Ti6SnSb [Amm2] was studied in r²SCAN, where its antimony 5s occupation number per atom equals 1.5, its normalized first moment of the occupied Sb 5s projected density of states about EF equals -10.74 eV, its antimony 5p occupation number per atom equals 3.8 and its normalized first moment of the occupied Sb 5p projected density of states about EF equals -4.17 eV.

Cl1 La1 O4 Se1 [C2/m, No. 12] was studied in r²SCAN, where its lanthanum 5d occupation number per atom equals 1.1, its centre of gravity of the occupied La 5d states with respect to the top of the valence band equals -3.21 eV, its lanthanum 4f occupation number per atom equals 0.2, its centre of gravity of the occupied La 4f states with respect to the top of the valence band equals -2.10 eV, its selenium 4p occupation number per atom equals 1.4 and its centre of gravity of the occupied Se 4p states with respect to the top of the valence band equals -6.18 eV.

Pd4Cu2Zn3 [P-3m1] was studied in r²SCAN, where its palladium 4d occupation number per atom equals 9.5, its normalized first moment of the occupied Pd 4d projected density of states about EF equals -2.98 eV, its copper 3d occupation number per atom equals 9.8, its normalized first moment of the occupied Cu 3d projected density of states about EF equals -2.44 eV, its zinc 3d occupation number per atom equals 10 and its normalized first moment of the occupied Zn 3d projected density of states about EF equals -7.34 eV.

F1 Nb1 O4 Zr1 [P222_1, No. 17] was studied in r²SCAN, where its zirconium 4d occupation number per atom equals 1.6, its centre of gravity of the occupied Zr 4d states with respect to the top of the valence band equals -3.80 eV, its niobium 4d occupation number per atom equals 2.5, its centre of gravity of the occupied Nb 4d states with respect to the top of the valence band equals -3.49 eV, its oxygen 2p occupation number per atom equals 4.8 and its centre of gravity of the occupied O 2p states with respect to the top of the valence band equals -2.26 eV.

Within r²SCAN, Al1 Nb2 Sb3 [P-4m2, No. 115] is found to have a niobium 4d occupation number per atom of 4.6, a normalized first moment of the occupied Nb 4d projected density of states about EF of -2.44 eV, an aluminum 3p occupation number per atom of 2.1, an antimony 5s occupation number per atom of 1.5, a normalized first moment of the occupied Sb 5s projected density of states about EF of -10.11 eV and an antimony 5p occupation number per atom of 3.3.

Mo1 S2 Se2 W1 [P3m1, No. 156] was studied in r2SCAN+rVV10, where its sulfur 3p occupation number per atom equals 4.3 and its centre of gravity of the occupied S 3p states with respect to the top of the valence band equals -4.22 eV.

Ba1 N4 P1 Pa1 [P2_1/m, No. 11] was studied in r²SCAN, where its barium 5p occupation number per atom equals 5.9, its centre of gravity of the occupied Ba 5p states with respect to the top of the valence band equals -12.04 eV, its protactinium 6d occupation number per atom equals 1.8, its centre of gravity of the occupied Pa 6d states with respect to the top of the valence band equals -3.38 eV, its protactinium 5f occupation number per atom equals 1.5 and its centre of gravity of the occupied Pa 5f states with respect to the top of the valence band equals -1.72 eV.

Mo1 W6 Zr1 [P4/mmm, No. 123] was studied in r²SCAN, where its zirconium 4d occupation number per atom equals 3.3, its normalized first moment of the occupied Zr 4d projected density of states about EF equals -2.38 eV, its tungsten 5d occupation number per atom equals 4.9, its normalized first moment of the occupied W 5d projected density of states about EF equals -2.60 eV, its molybdenum 4d occupation number per atom equals 5.2 and its normalized first moment of the occupied Mo 4d projected density of states about EF equals -2.81 eV.

Pt5 Ru1 Ti2 [Pbam, No. 55] was studied in r²SCAN, where its titanium 3d occupation number per atom equals 2.8, its normalized first moment of the occupied Ti 3d projected density of states about EF equals -2.95 eV, its ruthenium 4d occupation number per atom equals 7.3, its normalized first moment of the occupied Ru 4d projected density of states about EF equals -2.62 eV, its platinum 5d occupation number per atom equals 8.9 and its normalized first moment of the occupied Pt 5d projected density of states about EF equals -4.03 eV.

Within r²SCAN, F8 Ra1 Sc2 [C2/m, No. 12] is found to have a scandium 3d occupation number per atom of 1.0, a centre of gravity of the occupied Sc 3d states with respect to the top of the valence band of -2.60 eV, a fluorine 2p occupation number per atom of 5.7 and a centre of gravity of the occupied F 2p states with respect to the top of the valence band of -1.82 eV.

Ba2 Fe1 O6 Te1 [C2/m, No. 12] was studied in r2SCAN+U, where its tellurium 5p occupation number per atom equals 1.2, its centre of gravity of the occupied Te 5p states with respect to the top of the valence band equals -6.72 eV, its oxygen 2p occupation number per atom equals 5.1 and its centre of gravity of the occupied O 2p states with respect to the top of the valence band equals -3.61 eV.

Within r2SCAN+rVV10, La4 N1 Sb1 Si1 [Cmcm, No. 63] is found to have an antimony 5s occupation number per atom of 1.5, a normalized first moment of the occupied Sb 5s projected density of states about EF of -9.42 eV, an antimony 5p occupation number per atom of 3.7, a normalized first moment of the occupied Sb 5p projected density of states about EF of -2.65 eV, a nitrogen 2p occupation number per atom of 3.8 and a normalized first moment of the occupied N 2p projected density of states about EF of -3.31 eV.

Cr4(P4O13)(PO4)(P2O7) [P-1] was studied in r2SCAN+U, where its chromium 3d occupation number per atom equals 4.0, its normalized first moment of the occupied Cr 3d projected density of states about EF equals -2.86 eV, its phosphorus 3p occupation number per atom equals 1.1, its normalized first moment of the occupied P 3p projected density of states about EF equals -6.43 eV, its oxygen 2p occupation number per atom equals 5.0 and its normalized first moment of the occupied O 2p projected density of states about EF equals -4.03 eV.

DyS2 [P4/nmm] was studied in r²SCAN, where its dysprosium 5d occupation number per atom equals 1.9, its sulfur 3p occupation number per atom equals 4.5 and its normalized first moment of the occupied S 3p projected density of states about EF equals -3.48 eV.

C18H22NiO14 [P-1, No. 2] was studied in r2SCAN+rVV10, where its oxygen 2p occupation number per atom equals 4.7 and its centre of gravity of the occupied O 2p states with respect to the top of the valence band equals -4.37 eV.

As2 La4 Sn1 Te1 [P2/m, No. 10] was studied in r2SCAN+rVV10, where its lanthanum 5d occupation number per atom equals 2.0, its lanthanum 4f occupation number per atom equals 0.1, its normalized first moment of the occupied La 4f projected density of states about EF equals -1.60 eV, its tin 5s occupation number per atom equals 1.4, its normalized first moment of the occupied Sn 5s projected density of states about EF equals -6.47 eV and its tin 5p occupation number per atom equals 3.0.

Within r²SCAN, Bi1 Pd2 Sb1 [Pbcm, No. 57] is found to have a palladium 4d occupation number per atom of 9.3, a normalized first moment of the occupied Pd 4d projected density of states about EF of -3.37 eV, a bismuth 6s occupation number per atom of 1.8, a normalized first moment of the occupied Bi 6s projected density of states about EF of -11.06 eV, a bismuth 6p occupation number per atom of 3.1 and a normalized first moment of the occupied Bi 6p projected density of states about EF of -3.27 eV.

Within r²SCAN, F1 O4 P1 Zr1 [C2/c, No. 15] is found to have a fluorine 2p occupation number per atom of 5.5 and a centre of gravity of the occupied F 2p states with respect to the top of the valence band of -4.19 eV.

As1 Ga3 Pt4 Sr2 [P-4m2, No. 115] was studied in r²SCAN, where its arsenic 4s occupation number per atom equals 1.7, its normalized first moment of the occupied As 4s projected density of states about EF equals -11.61 eV, its arsenic 4p occupation number per atom equals 3.7 and its normalized first moment of the occupied As 4p projected density of states about EF equals -4.05 eV.

Al2 K1 O6 P1 [C2/c, No. 15] was studied in r²SCAN, where its potassium 3p occupation number per atom equals 6.0, its centre of gravity of the occupied K 3p states with respect to the top of the valence band equals -11.41 eV, its aluminum 3p occupation number per atom equals 0.7, its centre of gravity of the occupied Al 3p states with respect to the top of the valence band equals -4.25 eV, its phosphorus 3p occupation number per atom equals 1.1 and its centre of gravity of the occupied P 3p states with respect to the top of the valence band equals -5.85 eV.

Within r2SCAN+rVV10, Br5 Ca1 K2 Na1 [Cmc2_1, No. 36] is found to have a potassium 3p occupation number per atom of 6.0, a centre of gravity of the occupied K 3p states with respect to the top of the valence band of -11.78 eV, a bromine 4p occupation number per atom of 5.8 and a centre of gravity of the occupied Br 4p states with respect to the top of the valence band of -1.02 eV.

Within r²SCAN, Al2 Au1 La1 Pd1 [P4/nmm, No. 129] is found to have a gold 5d occupation number per atom of 9.5, a normalized first moment of the occupied Au 5d projected density of states about EF of -5.51 eV, an aluminum 3p occupation number per atom of 2.2 and a normalized first moment of the occupied Al 3p projected density of states about EF of -2.83 eV.

Within r2SCAN+rVV10, Ag1 Bi3 Pd4 Sr2 [P-4m2, No. 115] is found to have a bismuth 6p occupation number per atom of 3.8 and a normalized first moment of the occupied Bi 6p projected density of states about EF of -3.03 eV.

Within r²SCAN, Ba2 Ir1 Pt3 Sb4 [P-4m2, No. 115] is found to have a barium 5p occupation number per atom of 6.0, a normalized first moment of the occupied Ba 5p projected density of states about EF of -13.56 eV, an iridium 5d occupation number per atom of 8.4, a normalized first moment of the occupied Ir 5d projected density of states about EF of -2.32 eV, a platinum 5d occupation number per atom of 9.2 and a normalized first moment of the occupied Pt 5d projected density of states about EF of -3.57 eV.

Within r²SCAN, Al1 Cr2 W1 [Imm2, No. 44] is found to have a tungsten 5d occupation number per atom of 5.0, a normalized first moment of the occupied W 5d projected density of states about EF of -2.70 eV, a chromium 3d occupation number per atom of 5.1, a normalized first moment of the occupied Cr 3d projected density of states about EF of -2.23 eV, an aluminum 3p occupation number per atom of 2.4 and a normalized first moment of the occupied Al 3p projected density of states about EF of -3.49 eV.

Within r²SCAN, Ca2 Cu4 Ge3 Sn1 [P-4m2, No. 115] is found to have a copper 3d occupation number per atom of 9.7, a normalized first moment of the occupied Cu 3d projected density of states about EF of -3.38 eV, a tin 5s occupation number per atom of 1.5, a normalized first moment of the occupied Sn 5s projected density of states about EF of -7.59 eV, a tin 5p occupation number per atom of 3.1 and a normalized first moment of the occupied Sn 5p projected density of states about EF of -3.48 eV.

Cd1 F1 O4 Re1 [C2/m, No. 12] was studied in r²SCAN, where its fluorine 2p occupation number per atom equals 5.8 and its centre of gravity of the occupied F 2p states with respect to the top of the valence band equals -0.94 eV.

Co2 Cu1 V1 [Fm-3m, No. 225] was studied in r²SCAN, where its vanadium 3d occupation number per atom equals 4.0, its normalized first moment of the occupied V 3d projected density of states about EF equals -2.17 eV, its cobalt 3d occupation number per atom equals 7.8, its normalized first moment of the occupied Co 3d projected density of states about EF equals -2.44 eV, its copper 3d occupation number per atom equals 9.7 and its normalized first moment of the occupied Cu 3d projected density of states about EF equals -3.23 eV.

Within r²SCAN, Fr4KLiGa2F12 [R-3m] is found to have a potassium 3p occupation number per atom of 6.0, a centre of gravity of the occupied K 3p states with respect to the top of the valence band of -9.51 eV, a gallium 4s occupation number per atom of 0.4, a centre of gravity of the occupied Ga 4s states with respect to the top of the valence band of -4.34 eV, a gallium 4p occupation number per atom of 0.6 and a centre of gravity of the occupied Ga 4p states with respect to the top of the valence band of -2.58 eV.

O12 S3 Sb2 [R-3, No. 148] was studied in r²SCAN, where its antimony 5s occupation number per atom equals 1.7, its centre of gravity of the occupied Sb 5s states with respect to the top of the valence band equals -5.68 eV, its antimony 5p occupation number per atom equals 1.3, its centre of gravity of the occupied Sb 5p states with respect to the top of the valence band equals -5.15 eV, its sulfur 3p occupation number per atom equals 1.2 and its centre of gravity of the occupied S 3p states with respect to the top of the valence band equals -6.40 eV.

Within r²SCAN, O4 Pd2 Po1 [I4_1/a, No. 88] is found to have a palladium 4d occupation number per atom of 8.6, a centre of gravity of the occupied Pd 4d states with respect to the top of the valence band of -2.86 eV, a polonium 6p occupation number per atom of 1.7, a centre of gravity of the occupied Po 6p states with respect to the top of the valence band of -6.09 eV, an oxygen 2p occupation number per atom of 4.8 and a centre of gravity of the occupied O 2p states with respect to the top of the valence band of -4.92 eV.

Ag1 Br6 Ra2 [P2_1/c, No. 14] was studied in r2SCAN+rVV10, where its silver 4d occupation number per atom equals 9.6, its centre of gravity of the occupied Ag 4d states with respect to the top of the valence band equals -3.41 eV, its bromine 4p occupation number per atom equals 5.6 and its centre of gravity of the occupied Br 4p states with respect to the top of the valence band equals -1.82 eV.